{"formula": "Al4Ga", "sg": "I4/m", "xc": "DFT-r2SCAN", "density [g cm⁻³]": 3.659, "average distance from each atom to its closest neighbor [angstrom]": 2.801, "cell parameter a [angstrom]": 6.304, "cell parameter along the c axis [angstrom]": 4.058, "Ga-site bond length averaged over the 12 nearest neighbours [angstrom]": 2.840}
{"formula": "Zr3Ti5N8", "sg": "R-3m", "xc": "DFT-r2SCAN", "density [g cm⁻³]": 6.19, "energy relative to competing phases [meV/atom]": 61, "atomisation energy per atom [eV/atom]": 6.80, "density of states at the Fermi level [per eV per atom]": 0.41}
{"formula": "PbSn2CdS4", "sg": "P2/m", "xc": "DFT-r2SCAN", "density [g cm⁻³]": 5.912, "average distance from each atom to its closest neighbor [angstrom]": 2.854, "cell parameter a [angstrom]": 7.045, "cell length b [angstrom]": 4.086, "cell parameter along the c axis [angstrom]": 7.093, "interaxial angle β in the conventional cell [°]": 109.5}
{"formula": "a-Zr22Sr19.5O48.6N9.9", "xc": "r2SCAN+rVV10", "remark": "a learned potential made the glass", "density [g cm⁻³]": 4.79}